First-principles data

Q: What does PET-OMat-S (machine-learned potential) give for SnCu2MgSe4 in Pmn21?
A: The volume is 24.7 Å³ per atom.

Task: estimate the r²SCAN result for DyS in Fm-3m (remark: metallic, and in good metals electrons carry most of the heat).
Answer: K/μ 2.16, longitudinal sound velocity v_L 4.70 km s⁻¹, speed of sound (transverse waves) 2.51 km s⁻¹, mean acoustic wave velocity 2.81 km s⁻¹, Θ_D 304 K and κ_min 0.72 W/(m K)

Q: What does r²SCAN give for Ba6Gd2W3O18 in R-3m?
A: The electron effective mass m_n* (density of states) is 5.3 m₀, the N_C (300 K) is 3e+20 per cm³, the gap to the next-higher conduction band in the same spin channel is 0.05 eV, the energy distance to the bottom of the conduction band of opposite spin is 0.02 eV, the effective mass of a hole (m*_h) is 3.2 m₀ and the m_h* (DOS) is 3.4 m₀.

Q: What does r²SCAN give for Ir2CrTa in P4/mmm?
A: The net magnetization is 0.00 μ_B/atom.

Q: What does r²SCAN+U give for Na2CrCl4 in P21/c?
A: The electron effective mass m_n* (density of states) is 5.6 m₀, the N_C (300 K) is 3.3e+20 per cm³, the gap to the next-higher conduction band in the same spin channel is 0.03 eV, the effective mass of a hole (m*_h) is 12 m₀, the m_h* (DOS) is 8.5 m₀ and the effective valence band density of states (300 K) is 6.2e+20 per cm³.

Task: estimate the r²SCAN+rVV10 with HSE06 band edges result for O vacancy in C12H6Li2O4 in P21/c (site 4e at 0.1 0.67 0.57, in equilibrium with the phases into which the crystal would decompose).
Answer: formation energy ΔE_f with the Fermi level at the center of the bandgap 2.74 eV

Task: estimate the r²SCAN result for Zr4YN4 in I4/m.
Answer: bulk elastic modulus 199 GPa

Task: estimate the r²SCAN result for GaCdSr in C2/m.
Answer: plasma energy ħω_p (r2SCAN) 3.72 eV, electrical resistivity of a square nanowire 8 nm wide at 300 K (r2SCAN) 53.0 μΩ·cm, Ziman resistivity ρ_e-ph at T = 77 K (r²SCAN) 7.69 μΩ·cm, electron mean free time in the Drude model at 300 K 9.32 fs, phonon-limited temperature coefficient of resistivity α (r2SCAN, 300 K) 0.346 % per K and resistivity anisotropy ρ_max/ρ_min (r2SCAN) 2.11

Task: estimate the r²SCAN+rVV10 result for the interface between aluminum(001) and lanthanum oxychloride (001) (matlockite type) (remark: this method failed a lab check: a work of adhesion's change between two substrates).
Answer: interface separation energy 0.26 J/m2, W_adh (upper limit 2 × metal surface energy) 0.26 J/m2 and contact angle (CA) 142 deg

Q: What does r²SCAN give for Cu2Hf in P6/mmm?
A: The ΔE_f is -0.14 eV per atom.

Q: What does r²SCAN with spin–orbit coupling give for free holes in epsilon-gallium monoselenide?
A: The 300 K Seebeck coefficient when doped to 1e+18 carriers per cubic centimeter is 432 μV/K, the 300 K Seebeck coefficient when doped to 1e+19 carriers per cubic centimeter is 239 μV/K and the 300 K Seebeck coefficient when doped to 1e+20 carriers per cubic centimeter is 85 μV/K.

Task: estimate the r²SCAN+U+rVV10 result for LiMn3Al2O12H6 in C2/m.
Answer: m*_e (∥ layers) 2.1 m₀, electron effective mass m_n* (density of states) 3.9 m₀, N_C (300 K) 2e+20 per cm³, gap to the next-higher conduction band in the same spin channel 0.12 eV, effective mass of a hole (m*_h) 25 m₀ and m_h* (∥ layers) 17 m₀